{"formula": "CuAl3", "sg": "I4/mmm", "xc": "PET-MAD-S 1.6 (machine-learned potential)", "unit cell volume (Z = 2) [Å³]": 116.4}
{"formula": "Mg4PtAl3Cr4S16", "sg": "P2/m, no. 10", "xc": "hybrid DFT (HSE06)", "unit cell volume (28 atoms) [Å³]": 527.2}
{"formula": "LuInW2O8", "sg": "P-3m1", "xc": "DFT (PBEsol)", "unit cell volume (Z = 1) [Å³]": 224.8}
{"formula": "AgLaTe2", "sg": "R-3m, no. 166", "xc": "SevenNet-0 (machine-learned potential)", "unit cell volume (hexagonal axes, 12 atoms) [Å³]": 378.5, "volume per atom [Å³]": 31.54}
{"formula": "Li3SrMnN3", "sg": "R-3, no. 148", "xc": "DFT (r2SCAN)", "unit cell volume (hexagonal axes) [Å³]": 557.3, "number of formula units Z": 6}
{"formula": "Ba2YLuO5", "sg": "P1", "xc": "hybrid DFT (HSE06)", "unit cell volume [Å³]": 326.8, "number of atoms in the cell": 18, "volume per atom [Å³]": 18.15}
{"formula": "AlB3N4", "sg": "Pmm2, no. 25", "xc": "GFN1-xTB (tight binding)", "remark": "doubtful: it relaxed to a cell whose proportions differ from the given one's by over 8%", "unit cell volume (Z = 1) [Å³]": 92.13}
{"formula": "ScRuN", "sg": "P4/mmm, no. 123", "xc": "DFT (r2SCAN)", "unit cell volume [Å³]": 110.6, "number of formula units Z": 3}
{"formula": "LiBaP", "sg": "P-6m2, no. 187", "xc": "rev-vdW-DF2", "unit cell volume [Å³]": 75.60, "number of atoms in the cell": 3, "volume per atom [Å³]": 25.20}
{"formula": "monoclinic dicopper tin trisulfide", "xc": "DFT (PBE)", "unit cell volume (Z = 4) [Å³]": 494.8, "volume per atom [Å³]": 20.62}
{"formula": "yttrium scandium aluminum garnet", "sg": "Ia-3d, no. 230", "xc": "BEEF-vdW", "unit cell volume [Å³]": 1933, "number of atoms in the cell": 160, "volume per atom [Å³]": 12.08}
{"formula": "LaZnCd", "sg": "P63/mmc, no. 194", "xc": "DFT (PBEsol)", "unit cell volume (Z = 2) [Å³]": 140.5}
{"formula": "Zn5S2SeTe2", "sg": "R3m", "xc": "Stillinger-Weber (force field)", "unit cell volume (hexagonal axes) [Å³]": 718.0, "number of formula units Z": 3, "volume per atom [Å³]": 23.93}
{"formula": "Mg13Ga3", "sg": "Amm2, no. 38", "xc": "DFT (r2SCAN)", "unit cell volume (32 atoms) [Å³]": 681.3}
{"formula": "Na2AuBi", "sg": "Cmcm, no. 63", "xc": "r2SCAN+rVV10", "unit cell volume (16 atoms) [Å³]": 416.2}
{"formula": "Sr2NiO4", "sg": "I4/mmm, no. 139", "xc": "DFT (PBEsol)", "unit cell volume [Å³]": 175.7, "number of formula units Z": 2}
{"formula": "MgZn2Te3", "sg": "P3m1, no. 156", "xc": "MACE-MPA-0 (machine-learned potential)", "unit cell volume (Z = 1) [Å³]": 188.6}
{"formula": "FePd2Pt", "sg": "Fmmm", "xc": "EAM (force field)", "unit cell volume [Å³]": 441.6, "number of formula units Z": 8}
{"formula": "RaMg2TeS2", "sg": "Immm", "xc": "DFT (r2SCAN)", "unit cell volume [Å³]": 327.4, "number of formula units Z": 2}
{"formula": "SrIr2O6", "sg": "P-31m, no. 162", "xc": "DFT (PBEsol)", "unit cell volume [Å³]": 124.0, "number of formula units Z": 1}
{"formula": "La2InTe", "sg": "Cmcm, no. 63", "xc": "DFT (r2SCAN)", "unit cell volume [Å³]": 541.6, "number of formula units Z": 4}
{"formula": "Ni4Co2U2O11", "sg": "I4/mmm", "xc": "r2SCAN+U", "unit cell volume [Å³]": 472.0, "number of atoms in the cell": 38, "volume per atom [Å³]": 12.42}
{"formula": "CAsF5N2OSe2", "sg": "P21/c, no. 14", "xc": "r2SCAN+rVV10", "unit cell volume (Z = 4) [Å³]": 696.1, "volume per atom [Å³]": 14.50}
{"formula": "half-Heusler MgAuSn", "xc": "DFT (PBE)", "unit cell volume (12 atoms) [Å³]": 275.9}
{"formula": "CdHg2Zn3Se6", "sg": "Cm, no. 8", "xc": "Stillinger-Weber (force field)", "unit cell volume [Å³]": 605.0, "number of atoms in the cell": 24}
{"formula": "NaLaPb2O6", "sg": "I-42m, no. 121", "xc": "DFT (PBEsol)", "unit cell volume (20 atoms) [Å³]": 288.4}
{"formula": "CaCu", "sg": "R-3m, no. 166", "xc": "SevenNet-l3i5 (machine-learned potential)", "unit cell volume (hexagonal axes, 12 atoms) [Å³]": 326.9, "volume per atom [Å³]": 27.24}
{"formula": "Ba2SrNb2As4", "sg": "C2/m, no. 12", "xc": "DFT (r2SCAN)", "unit cell volume (18 atoms) [Å³]": 520.6}
{"formula": "TiPt2", "sg": "Immm, no. 71", "xc": "MEAM (force field)", "unit cell volume [Å³]": 92.81, "number of atoms in the cell": 6}
{"formula": "ZrScRh10", "sg": "C2/m, no. 12", "xc": "hybrid DFT (HSE06)", "unit cell volume (24 atoms) [Å³]": 346.3, "volume per atom [Å³]": 14.43}
{"formula": "Si3C", "sg": "P-4m2, no. 115", "xc": "Tersoff (force field)", "unit cell volume [Å³]": 57.35, "number of atoms in the cell": 4}
{"formula": "Fe3GaSi2", "sg": "P6/mmm, no. 191", "xc": "PET-OMat-S (machine-learned potential)", "unit cell volume (Z = 1) [Å³]": 80.94}